According to SevenNet-l3i5 (machine-learned potential), Ge<sub>9</sub>Sn<sub>2</sub>C (Cm) has a volume of the unit cell (48 atoms) of 1119 Å³. At the PW91 level, TlAlO2 (Fd-3m) shows a volume of the unit cell (Z = 8) of 530.9 Å³ and a volume per atom of 16.59 Å³. According to GGA-PBE, magnesium metagermanate (C2/m) has a volume of the unit cell of 226.1 Å³ and a number of atoms in the cell of 20. According to r2SCAN meta-GGA, Mg4ZnO5 (Immm) has a volume of the unit cell (20 atoms) of 187.6 Å³. According to r2SCAN meta-GGA, lithium lutetium beryllium arsenide (LiLuBeAs<sub>2</sub>) (P3m1) has a volume of the unit cell of 89.40 Å³, a number of atoms in the cell of 5 and a volume per atom of 17.88 Å³. According to GGA-PBEsol, CaNiCu (Imma) has a volume of the unit cell (12 atoms) of 185.8 Å³ and a volume per atom of 15.49 Å³. At the PET-OMat-S (machine-learned potential) level, Hf2CSi (Pmn21) shows a volume of the unit cell of 129.5 Å³ and a number of formula units Z of 2. At the r2SCAN meta-GGA level, sodium gadolinium ruthenium silicide (NaGdRu<sub>3</sub>Si<sub>3</sub>) (P4/nmm) shows a volume of the unit cell (Z = 2) of 282.2 Å³. At the PET-OMat-S (machine-learned potential) level, Al2Ga2P3As (Amm2) shows a volume of the unit cell of 344.5 Å³ and a number of formula units Z of 2. At the MACE-MPA-0 (machine-learned potential) level, Cu2ZnSnSTe3 (Cm) shows a volume of the unit cell of 434.3 Å³ and a number of formula units Z of 2. At the r²SCAN+rVV10 level, Zr2Co2In (P4/mbm) shows a volume of the unit cell of 172.3 Å³ and a number of formula units Z of 2. At the PET-OMat-S (machine-learned potential) level, Cd<sub>3</sub>ZnS<sub>2</sub>Se<sub>2</sub> (R3m) shows a volume of the unit cell (hexagonal axes) of 633.6 Å³ and a number of formula units Z of 3. According to r2SCAN meta-GGA, MnSc2N2 (I4/mmm) has a volume of the unit cell of 123.2 Å³, a number of formula units Z of 2 and a volume per atom of 12.32 Å³. According to PET-OMat-S (machine-learned potential), TaAlCSi (R3m) has a volume of the unit cell (hexagonal axes, Z = 3) of 160.9 Å³ and a volume per atom of 13.41 Å³. According to GGA-PBEsol, GeBiInTe<sub>4</sub> (I-4m2) has a volume of the unit cell (Z = 2) of 433.1 Å³. At the HSE06 hybrid DFT level, Ga<sub>4</sub>B<sub>2</sub>As<sub>3</sub>Sb<sub>3</sub> (P3m1) shows a volume of the unit cell of 271.8 Å³ and a number of atoms in the cell of 12. According to PET-OMat-S (machine-learned potential), Ga<sub>3</sub>PAs<sub>2</sub> (Cm) has a volume of the unit cell (Z = 2) of 273.7 Å³. At the GGA-PBEsol level, molybdenum antimonide (Mo<sub>2</sub>Sb<sub>3</sub>) (R-3c) shows a volume of the unit cell (hexagonal axes) of 669.7 Å³, a number of atoms in the cell of 30 and a volume per atom of 22.32 Å³. According to PBE+D3, B2 nitinol has a volume of the unit cell (2 atoms) of 26.18 Å³. At the r2SCAN meta-GGA level, titanium chromium tin germanide (Ti<sub>4</sub>Cr<sub>2</sub>Sn<sub>2</sub>Ge<sub>3</sub>) (Ibam) shows a volume of the unit cell (44 atoms) of 735.2 Å³. According to r²SCAN+rVV10, lead diselenide (P-3m1) has a volume of the unit cell of 77.82 Å³ and a number of formula units Z of 1. According to r2SCAN meta-GGA, intermetallic Ti<sub>3</sub>FeCo<sub>2</sub> (P4/mmm) has a volume of the unit cell (6 atoms) of 79.80 Å³. According to PBE+D3, Pb<sub>3</sub>Bi(PO<sub>4</sub>)<sub>3</sub> (Cc) has a volume of the unit cell (76 atoms) of 1138 Å³. At the PET-MAD-S 1.6+D3(BJ) (machine-learned potential) level, Sr<sub>2</sub>PAt (R-3m) shows a volume of the unit cell (hexagonal axes, Z = 3) of 430.4 Å³.